Calculations on LaCuSe₂ (001) (P2₁/c) with r²SCAN yield a surface energy γ of 0.5 J m⁻².

Calculations on conduction electrons in Mg₁₄CdZnO₁₆ (Pmmm) with HSE06 + spin-orbit coupling yield a highest power factor normalised by the relaxation time at room temperature of 2.4 ×10¹⁰ W/(m K² s), a highest power factor normalised by the relaxation time at 600 K of 6.8 ×10¹⁰ W/(m K² s) and a highest power factor normalised by the relaxation time at 900 K of 12 ×10¹⁰ W/(m K² s).

Calculations on In₂SnF₄ (I4/mmm) with HSEsol+SOC yield a calculated minimum direct band gap of 2.752 eV.

Calculations on Sc₂(CO₃)₃ (I2₁3) with HSE06 yield a calculated VBM–CBM gap of 6.6 eV.

With r²SCAN, we obtain for Cu₈Au (I4/mmm) a K_0 of 163 GPa.

With r²SCAN, we obtain for the (100) surface of B2 ScRh (Pm-3m) (ending in half a plane of Sc over Rh) a WF of 2.6 eV.

Calculations on amorphous In67Sn28Zn5 oxide with r2SCAN with HSE06's shift (remark: a learned potential made the glass) yield a real part of the refractive index at 633 nm of 2.127.

With r2SCAN+U, we obtain for K₂Fe(CO₃)₂ (C2/m) a Curie-Weiss temperature θ_CW of -50 K.